DFT results

Cs₃FeO₄ (space group No. 32); r2SCAN+U (remark: the magnetic order is undecided); net moment: 3.00 μB/formula unit
FeRbSe₂ (space group No. 119); DFT-r2SCAN; total spin moment: 0.00 μB/formula unit